{"formula": "Ba4MnO5", "sg": "P-1", "xc": "r²SCAN+U", "unit cell volume [Å³]": 386.4, "number of formula units Z": 2}
{"formula": "InGa3Al4N2P6", "sg": "Cm", "xc": "r2SCAN", "conventional cell volume [Å³]": 600.2, "number of formula units Z": 2, "volume per atom [Å³]": 18.76}
{"formula": "hexagonal lanthana", "sg": "P-3m1", "xc": "PBEsol", "unit cell volume [Å³]": 79.69, "number of formula units Z": 1, "volume per atom [Å³]": 15.94}
{"formula": "MnFe2Ni", "sg": "R-3m", "xc": "HSE06", "conventional cell volume (hexagonal axes) [Å³]": 158.4, "number of atoms in the cell": 12}
{"formula": "cesium niobate (CsNbO3)", "sg": "R3m", "xc": "LDA", "unit cell volume (hexagonal axes) [Å³]": 213.9, "number of atoms in the cell": 15, "volume per atom [Å³]": 14.26}
{"formula": "Sc5HfRh6", "sg": "Cmmm", "xc": "r2SCAN", "unit cell volume [Å³]": 400.8, "number of atoms in the cell": 24}
{"formula": "Sc8C3P4", "sg": "R-3m", "xc": "r2SCAN", "volume of the conventional unit cell (hexagonal axes, Z = 3) [Å³]": 759.6, "volume per atom [Å³]": 16.88}
{"formula": "SrIr2As2", "sg": "I4/mmm", "xc": "AM05", "cell volume V [Å³]": 196.6, "number of formula units Z": 2}
{"formula": "Sc4Zn3Mg", "sg": "R-3m", "xc": "PBEsol", "unit cell volume (hexagonal axes) [Å³]": 454.8, "number of formula units Z": 3, "volume per atom [Å³]": 18.95}
{"formula": "sodium tetrathiotantalate (Na3TaS4)", "sg": "I-43m", "xc": "PBEsol", "volume of the unit cell [Å³]": 355.6, "number of atoms in the cell": 16}
{"formula": "VTe2", "sg": "P-3m1", "xc": "r²SCAN+rVV10", "unit cell volume (Z = 1) [Å³]": 77.62}
{"formula": "Na2ZnGe2Se6", "sg": "I4/mcm", "xc": "r2SCAN", "volume of the conventional unit cell [Å³]": 1170, "number of formula units Z": 4}
{"formula": "Pb2SbI", "sg": "P3m1", "xc": "SCAN", "unit-cell volume (4 atoms) [Å³]": 160.4}
{"formula": "BaNi2As2", "sg": "C2/m", "xc": "MACE-MPA-0 (machine-learned potential)", "cell volume V [Å³]": 204.4, "number of atoms in the cell": 10}
{"formula": "MgB2Se3S", "sg": "Cm", "xc": "r2SCAN", "conventional cell volume (14 atoms) [Å³]": 278.0}
{"formula": "CuHg2AlSe4", "sg": "I-42m", "xc": "PET-OMat-S (machine-learned potential)", "unit-cell volume (16 atoms) [Å³]": 419.0}
{"formula": "CsCl-type NiGa", "xc": "r2SCAN", "cell volume V (2 atoms) [Å³]": 23.82}
{"formula": "CdMnSeTe", "sg": "P3m1", "xc": "PBE", "unit cell volume (Z = 2) [Å³]": 245.4, "volume per atom [Å³]": 30.67}
{"formula": "MgTiB4", "sg": "Immm", "xc": "r2SCAN", "cell volume V [Å³]": 107.6, "number of atoms in the cell": 12}
{"formula": "Y2MgInN", "sg": "P4/mmm", "xc": "r2SCAN", "unit cell volume [Å³]": 102.2, "number of atoms in the cell": 5}
{"formula": "Cd3BeS4", "sg": "Pmn21", "xc": "r2SCAN", "unit cell volume [Å³]": 352.6, "number of atoms in the cell": 16}
{"formula": "Li2SrGeS4", "sg": "I-42m", "xc": "PET-MAD-S 1.6 (machine-learned potential)", "conventional cell volume (Z = 2) [Å³]": 336.4}
{"formula": "Al4P2AsSb", "sg": "Pmm2", "xc": "LDA", "conventional cell volume [Å³]": 179.7, "number of formula units Z": 1}
{"formula": "Y3Ni8Ge8", "sg": "I4/mmm", "xc": "r2SCAN", "cell volume (Z = 2) [Å³]": 574.2}
{"formula": "ZrV5W2", "sg": "I4/mmm", "xc": "r²SCAN+SOC", "unit cell volume (Z = 2) [Å³]": 238.0, "volume per atom [Å³]": 14.87}
{"formula": "Ta3Ru", "sg": "P4/mmm", "xc": "HSE12s+SOC", "cell volume V (Z = 1) [Å³]": 66.94}
{"formula": "gadolinium tungstate (Gd2W3O12)", "sg": "Pbcn", "xc": "r2SCAN", "volume of the unit cell [Å³]": 1485, "number of formula units Z": 4}
{"formula": "CaMg5InGa", "sg": "C2/c", "xc": "HISS", "volume of the unit cell [Å³]": 764.0, "number of atoms in the cell": 32, "volume per atom [Å³]": 23.88}
{"formula": "Sn4Se5", "sg": "I4/m", "xc": "r2SCAN", "unit cell volume (18 atoms) [Å³]": 496.0}
{"formula": "K2CoTe2", "sg": "Ibam", "xc": "r²SCAN+rVV10", "unit cell volume [Å³]": 680.2, "number of formula units Z": 4}
{"formula": "indium(III) oxide (In2O3)", "sg": "C2/m", "xc": "PBEsol", "conventional cell volume (30 atoms) [Å³]": 367.5}
{"formula": "NaPdPtZn3", "sg": "P6/mmm", "xc": "r2SCAN", "unit cell volume [Å³]": 205.3, "number of formula units Z": 2}